{"formula": "Ge2SiN4", "sg": "Fd-3m", "case": "biaxial ε∥ = +1%, (111) plane", "xc": "DFT (r2SCAN)", "minimum optical phonon frequency ω_min at the Γ point (imaginary modes negative) [cm⁻¹]": 145.5, "mean κ_lat (T = 300 K) [W/(m K)]": 44.13, "κ_lat ⊥ c at 300 K [W/(m K)]": 43.58, "κL,c(300 K) [W/(m K)]": 45.22, "average lattice thermal conductivity of the isotopically pure crystal at 300 K [W/(m K)]": 46.75}
{"formula": "spinel cadmium gallate", "case": "4 GPa", "xc": "DFT (PBEsol)", "bulk modulus B0 [GPa]": 190}
{"formula": "PtNi2", "sg": "I41/amd", "xc": "DFT (r2SCAN)", "mean Bader atomic volume of nickel [Å^3]": 10.2, "mean Bader atomic volume of platinum [Å^3]": 16.5}
{"formula": "LaV2O6(IO3)", "sg": "Pbcm", "case": "Ni on V's site, site 4c at 0.47 0.25 0, in equilibrium with the phases into which the crystal would decompose", "xc": "r2SCAN with HSE06 band edges", "formation energy with the Fermi level at midgap [eV]": 2.18}
{"formula": "Si2Se", "sg": "Cmcm", "xc": "r2SCAN+rVV10", "layer exfoliation energy [meV/Å²]": 18.1, "non-dispersion part of the exfoliation energy [meV/Å²]": 4.26}
{"formula": "h-BN", "sg": "P63/mmc", "case": "Be on B's site next to a vacancy of B", "xc": "PBE0", "remark": "Be_B–v_B(-3) may not be converged; Be_B–v_B(-4) may not be converged; Be_B–v_B can rearrange into a lower defect", "(3-/4-) thermodynamic transition level above the valence band edge [eV]": 5.56}
{"formula": "WV", "sg": "Fd-3m", "xc": "hybrid DFT (HSE06)", "minimum optical phonon frequency ω_min at the Γ point (imaginary modes negative) [cm⁻¹]": 195.9}
{"formula": "Cd3Te2Se", "sg": "Cc", "xc": "AMSET without the carriers' screening of phonons (r2SCAN's bands fitted to HSE06's, with spin-orbit coupling)", "AMSET electron drift mobility at T = 600 K [cm2/V·s]": 216, "maximum n-type power factor at 600 K (AMSET) [μW/(cm K²)]": 4.2, "Seebeck coefficient calculated with AMSET at 600 K and an electron concentration of 10¹⁹ cm⁻³ [uV/K]": -130, "maximum figure of merit zT under electron doping at 600 K using an assumed lattice thermal conductivity": 0.21, "AMSET electron mobility along the second-best axis at 600 K [cm2/V·s]": 214, "intrinsic electron–polar-phonon scattering rate at 600 K [per ps]": 66.2}
{"formula": "SnCdAg2S4", "sg": "I-42m", "case": "p-type conduction", "xc": "r2SCAN + spin-orbit coupling", "remark": "The undoped crystal's own electrons and holes change the coefficient by 10 μV/K or more up to 10¹⁸ per cm³ at 600 K and up to 10¹⁹ at 900 K, and the second set's often at heavier doping and lower temperature too. Those values, of which some even have their sign reversed, hang on the gap, and on giving electrons and holes the same relaxation time. r2SCAN usually makes a gap too narrow. HSE06 gives these bands a gap of 1.31 eV", "peak thermoelectric power factor per relaxation time at 300 K for a thermopower magnitude of 100 μV/K or more [×10¹⁰ W/(m K² s)]": 11}
{"formula": "ScRhCuGa", "sg": "F-43m", "xc": "DFT (r2SCAN)", "mean Bader atomic volume of scandium [Å^3]": 9.8, "mean Bader atomic volume of rhodium [Å^3]": 20.3, "mean Bader atomic volume of copper [Å^3]": 14.5, "mean Bader atomic volume of gallium [Å^3]": 14.6}
{"formula": "SnHgCa", "sg": "P63mc", "xc": "DFT (r2SCAN)", "Drude plasma energy [eV]": 1.6, "rms Fermi velocity √⟨v_F²⟩ [×10⁶ m/s]": 0.44, "DOS at EF summed over both spin channels [per eV per atom]": 0.13, "λ": 0.18, "electron-phonon coupling parameter for transport": 0.20, "phonon energy at which the cumulative transport electron-phonon coupling reaches half its total [meV]": 8.1}
{"formula": "Sr4P2Te", "sg": "Fd-3m", "xc": "r2SCAN+rVV10", "per-atom electron population of the occupied P(3p) states": 5.0, "mean energy of the filled phosphorus 3p states measured from the valence band edge [eV]": -0.49, "per-atom electron population of the occupied Te(5s) states": 1.8, "mean energy of the filled tellurium 5s states measured from the valence band edge [eV]": -9.83, "per-atom electron population of the occupied Te(5p) states": 5.4, "mean energy of the filled tellurium 5p states measured from the valence band edge [eV]": -1.44}